Task: estimate the DFT (r2SCAN) result for Pd5InAs (space group P4/mmm).
Answer: Pd 4d orbital occupancy per atom 9.3, centroid of the occupied Pd 4d PDOS (EF = 0) -3.09 eV, In 5s orbital occupancy per atom 1.2, centroid of the occupied In 5s PDOS (EF = 0) -6.16 eV, In 5p orbital occupancy per atom 1.9 and centroid of the occupied In 5p PDOS (EF = 0) -3.81 eV

Task: estimate the DFT (r2SCAN) result for Ti6CBi (space group R-3m).
Answer: Bi 6p orbital occupancy per atom 3.8 and centroid of the occupied Bi 6p PDOS (EF = 0) -4.01 eV

Task: estimate the r2SCAN+rVV10 result for C13H17NOS (space group P-1).
Answer: N 2p orbital occupancy per atom 3.1, normalized first moment of the occupied N 2p projected density of states about the VBM -5.67 eV, S 3p orbital occupancy per atom 4.4 and normalized first moment of the occupied S 3p projected density of states about the VBM -1.33 eV

Task: estimate the r2SCAN+rVV10 result for CdS (cadmium sulphide) (space group R3m).
Answer: Cd 4d orbital occupancy per atom 10, normalized first moment of the occupied Cd 4d projected density of states about the VBM -7.55 eV, S 3p orbital occupancy per atom 5.2 and normalized first moment of the occupied S 3p projected density of states about the VBM -2.02 eV

Task: estimate the DFT (r2SCAN) result for HfTaMo6 (space group Amm2).
Answer: Hf 5d orbital occupancy per atom 3.1, centroid of the occupied Hf 5d PDOS (EF = 0) -2.10 eV, Ta 5d orbital occupancy per atom 3.9, centroid of the occupied Ta 5d PDOS (EF = 0) -2.25 eV, Mo 4d orbital occupancy per atom 5.2 and centroid of the occupied Mo 4d PDOS (EF = 0) -2.32 eV

Task: estimate the DFT (r2SCAN) result for Mg3Ni6Ga2 (space group Im-3m).
Answer: Ni 3d orbital occupancy per atom 8.9, centroid of the occupied Ni 3d PDOS (EF = 0) -1.80 eV, Ga 4s orbital occupancy per atom 1.4, centroid of the occupied Ga 4s PDOS (EF = 0) -7.22 eV, Ga 4p orbital occupancy per atom 2.9 and centroid of the occupied Ga 4p PDOS (EF = 0) -3.74 eV

Q: What does DFT (r2SCAN) give for YTiAu4 (space group P4/mmm)?
A: The Y 4d orbital occupancy per atom is 2.3, the centroid of the occupied Y 4d PDOS (EF = 0) is -3.03 eV, the Ti 3d orbital occupancy per atom is 2.9, the centroid of the occupied Ti 3d PDOS (EF = 0) is -1.86 eV, the Au 5d orbital occupancy per atom is 9.6 and the centroid of the occupied Au 5d PDOS (EF = 0) is -4.95 eV.

Task: estimate the DFT (r2SCAN) result for Rh6B3As (space group P21/m).
Answer: Rh 4d orbital occupancy per atom 8.2, centroid of the occupied Rh 4d PDOS (EF = 0) -2.96 eV, B 2p orbital occupancy per atom 2.3, centroid of the occupied B 2p PDOS (EF = 0) -4.50 eV, As 4s orbital occupancy per atom 1.6 and centroid of the occupied As 4s PDOS (EF = 0) -12.46 eV